Calculated properties

Calculations on Cs2Mg2KTlTe4 [No. 8] with PET-OMAD-S (machine-learned potential) yield a unit cell volume of 806.2 Å³, a number of formula units Z of 2 and a volume per atom of 40.31 Å³.

Calculations on HfZrTiN3 [No. 156] with LDA yield a volume of the conventional unit cell of 63.48 Å³, a number of formula units Z of 1 and a volume per atom of 10.58 Å³.

Calculations on hexagonal YGaO3 [No. 185] with MACE-MPA-0 (machine-learned potential) yield a unit cell volume (Z = 6) of 382.1 Å³.

Calculations on YNb3C3 [P1] with r²SCAN yield a unit-cell volume of 292.9 Å³ and a number of atoms in the cell of 21.

Calculations on FeNi3 [No. 65] with PBEsol yield a unit-cell volume (8 atoms) of 84.69 Å³.

With r²SCAN, we obtain for Sc2SnAs [R-3m] a unit cell volume (hexagonal axes, Z = 3) of 272.7 Å³.

With HSE06, we obtain for ordered Mo0.5W1.5Ta [No. 35] a unit cell volume of 196.7 Å³ and a number of atoms in the cell of 12.

With PET-OMat-S (machine-learned potential), we obtain for Mn4Rh4CoIr3Si4 [No. 215] a cell volume V of 211.2 Å³ and a number of atoms in the cell of 16.

With LDA, we obtain for SnZnO2 [No. 99] a unit cell volume (4 atoms) of 64.22 Å³.

Calculations on Hf2Ti2CN3 [No. 164] with optB86b-vdW yield a volume of the conventional unit cell (Z = 1) of 86.17 Å³.

Calculations on C14H4S12 [No. 2] with HSE06+D3 yield a unit cell volume of 485.2 Å³ and a number of atoms in the cell of 30.

Calculations on CaAlSi [No. 109] with PBEsol yield a unit cell volume of 258.0 Å³, a number of atoms in the cell of 12 and a volume per atom of 21.50 Å³.